formula  space group  system  method  result  experiment
Li₂Ge₂O₅  Ccc2  -  r2SCAN, averaged at 300 K  direction-averaged hole mass 4.56 m_0  -
ZrI₄  P2/m  -  PBE  density ρ 4.20 g/cm3; E_compound − E_competing phases 60 meV/atom; E_coh per atom 3.17 eV atom⁻¹  ZrI4 (cubic, Pa-3): density 4.85 g/cm³ (298 K); ZrI4 (phase not stated): cohesive energy 3.13 eV per atom (heats of formation)
K₂MnCl₆  Fm-3m  -  HSE06  spin-alignment-induced bandgap narrowing in HSE06 0.22 eV; FM-state bandgap (HSE06) 1.78 eV  -
BaCl₂  P-62m  [11-20] axis strained uniaxially by -0.5%  HSE06@PBE  computed minimum direct band gap 5.836 eV  -